Calculated properties

r²SCAN shifted to the HSE06 gap run on CaIr4In2Ge4 (I-42m) finished: static index of refraction (electronic only) = 4.33, optical dielectric constant = 18.8, refractive index at a wavelength of 589 nm = 4.52, birefringence in the long-wavelength limit = 0.324, double refraction for 589 nm light = 0.235, direct-transition absorption onset at α = 1 × 10⁴ cm⁻¹ = 0.91 eV
r²SCAN+U+rVV10 shifted to the HSE06 gap run on triclinic MnH2I5 (#1) finished: static index of refraction (electronic only) = 2.82, optical dielectric constant = 7.97, birefringence in the long-wavelength limit = 1.485, double refraction for 589 nm light = 0.955, direct-transition absorption onset at α = 1 × 10⁴ cm⁻¹ = 0.93 eV
r²SCAN+rVV10 shifted to the HSE06 gap run on cubic SrCaAuSb (#216) finished: static index of refraction (electronic only) = 5.04, optical dielectric constant = 25.4, refractive index at a wavelength of 589 nm = 3.61, direct-transition absorption onset at α = 1 × 10⁴ cm⁻¹ = 0.72 eV, calculated excess of the optical onset over the energy gap = 0.01 eV, direct-transition absorption onset at α = 10 × 10⁴ cm⁻¹ = 0.90 eV
r²SCAN+rVV10 shifted to the HSE06 gap run on C10H10BiBr5N2 (P-1) finished: static index of refraction (electronic only) = 1.99, optical dielectric constant = 3.94, refractive index at a wavelength of 589 nm = 2.09, birefringence in the long-wavelength limit = 0.255, double refraction for 589 nm light = 0.288, direct-transition absorption onset at α = 1 × 10⁴ cm⁻¹ = 2.61 eV
r²SCAN+U shifted to the HSE06 gap run on monoclinic Mn3Ti3Sn2O16 (#8) finished: static index of refraction (electronic only) = 2.23, optical dielectric constant = 4.98, refractive index at a wavelength of 589 nm = 2.33, birefringence in the long-wavelength limit = 0.183, double refraction for 589 nm light = 0.213, Abbe number (νd) = 17
r²SCAN shifted to the HSE06 gap run on monoclinic lithium holmium tetraphosphate (#15) finished: static index of refraction (electronic only) = 1.61, optical dielectric constant = 2.58, refractive index at a wavelength of 589 nm = 1.62, birefringence in the long-wavelength limit = 0.028, double refraction for 589 nm light = 0.028, Abbe number (νd) = 82
r²SCAN shifted to the HSE06 gap run on orthorhombic lithium magnesium orthophosphate (#62) finished: static index of refraction (electronic only) = 1.60, optical dielectric constant = 2.56, refractive index at a wavelength of 589 nm = 1.61, birefringence in the long-wavelength limit = 0.023, double refraction for 589 nm light = 0.023, Abbe number (νd) = 89
r²SCAN+U+rVV10 shifted to the HSE06 gap run on monoclinic Ni(NO3)2·2H2O (#14) finished: static index of refraction (electronic only) = 1.67, optical dielectric constant = 2.78, refractive index at a wavelength of 589 nm = 1.69, birefringence in the long-wavelength limit = 0.211, double refraction for 589 nm light = 0.225, Abbe number (νd) = 40
r²SCAN+rVV10 shifted to the HSE06 gap run on monoclinic LiPaBr6 (#12) finished: static index of refraction (electronic only) = 1.97, optical dielectric constant = 3.89, refractive index at a wavelength of 589 nm = 2.05, birefringence in the long-wavelength limit = 0.048, double refraction for 589 nm light = 0.063, Abbe number (νd) = 15
r²SCAN+U shifted to the HSE06 gap run on triclinic MgMn4Si8O22 (#1) finished: static index of refraction (electronic only) = 1.72, optical dielectric constant = 2.96, refractive index at a wavelength of 589 nm = 1.96, birefringence in the long-wavelength limit = 0.180, double refraction for 589 nm light = 0.691, direct-transition absorption onset at α = 1 × 10⁴ cm⁻¹ = 2.17 eV
r²SCAN+U+rVV10 shifted to the HSE06 gap run on CaMn2I6 (P-31m) finished: static index of refraction (electronic only) = 2.08, optical dielectric constant = 4.34, refractive index at a wavelength of 589 nm = 2.16, birefringence in the long-wavelength limit = 0.039, double refraction for 589 nm light = 0.047, Abbe number (νd) = 20
r²SCAN shifted to the HSE06 gap run on orthorhombic Rb5CuO2(CO3) (#25) finished: static index of refraction (electronic only) = 1.62, optical dielectric constant = 2.61, refractive index at a wavelength of 589 nm = 1.66, birefringence in the long-wavelength limit = 0.074, double refraction for 589 nm light = 0.086, direct-transition absorption onset at α = 1 × 10⁴ cm⁻¹ = 2.99 eV
r²SCAN+rVV10 shifted to the HSE06 gap run on tetragonal RbAg2SbS4 (#121) finished: static index of refraction (electronic only) = 2.42, optical dielectric constant = 5.84, refractive index at a wavelength of 589 nm = 2.67, birefringence in the long-wavelength limit = 0.195, double refraction for 589 nm light = 0.254, direct-transition absorption onset at α = 1 × 10⁴ cm⁻¹ = 2.47 eV
r²SCAN+rVV10 shifted to the HSE06 gap run on tetragonal FrAmCl3 (#140) finished: static index of refraction (electronic only) = 1.84, optical dielectric constant = 3.37, refractive index at a wavelength of 589 nm = 1.98, birefringence in the long-wavelength limit = 0.010, double refraction for 589 nm light = 0.030, direct-transition absorption onset at α = 1 × 10⁴ cm⁻¹ = 2.36 eV
r²SCAN shifted to the HSE06 gap run on Ba2PbB6O12 (R-3c) finished: static index of refraction (electronic only) = 1.72, optical dielectric constant = 2.94, refractive index at a wavelength of 589 nm = 1.74, birefringence in the long-wavelength limit = 0.076, double refraction for 589 nm light = 0.080, Abbe number (νd) = 46
r²SCAN+U shifted to the HSE06 gap run on monoclinic CaLaAgFeO6 (#7) finished: static index of refraction (electronic only) = 2.70, optical dielectric constant = 7.29, refractive index at a wavelength of 589 nm = 3.41, birefringence in the long-wavelength limit = 0.344, double refraction for 589 nm light = 0.707, direct-transition absorption onset at α = 1 × 10⁴ cm⁻¹ = 1.70 eV